| compound | symmetry | theory | reflectance (450 nm) [%] | reflectance (550 nm) [%] | reflectance (633 nm) [%] | reflectance (650 nm) [%] |
|---|---|---|---|---|---|---|
| IrCuIn2 | Amm2 | r2SCAN | 52 | 55 | 59 | 60 |
| Ti₃VC₂Sb₂ | P3m1, #156 | r2SCAN | 38 | 50 | 57 | 58 |
| Ti₆Zn₅Al | Cmmm, #65 | r2SCAN | 54 | 54 | 57 | 58 |
| FeNi₂Al₄ | R3̄m, #166 | r2SCAN | 39 | 52 | 57 | 57 |
| Sc3Mg3In2 | Pm | r2SCAN | 52 | 56 | 58 | 58 |
| Ca₅YS₆ | C2/m, #12 | r2SCAN | 13 | 9 | 7 | 6 |
| G-phase Ta₆Ni₁₆Ge₇ | - | r2SCAN | 53 | 53 | 59 | 59 |
| VNiP₂ | Pnma, #62 | r2SCAN | 46 | 48 | 48 | 48 |
| CaAu₃Sb₂ | Immm, #71 | r2SCAN | 54 | 64 | 64 | 64 |
| RuIrGaSi | F4̄3m, #216 | r2SCAN | 43 | 43 | 45 | 46 |
| ZrPdAs2 | P4/nmm | r2SCAN | 56 | 56 | 60 | 61 |
| Ba₄AgBi₃O₁₂ | Im3̄m, #229 | r2SCAN | 20 | 19 | 18 | 17 |
| Ni₇GeP₂ | I4/mmm, #139 | r2SCAN | 52 | 56 | 59 | 60 |
| RuSi | Pnma, #62 | r2SCAN | 47 | 46 | 46 | 46 |
| Cu₂AsS₄ | I4̄2m, #121 | r2SCAN | 24 | 17 | 27 | 27 |
| Zr₅Ir₂Bi₂ | Cmce, #64 | r2SCAN | 45 | 45 | 48 | 49 |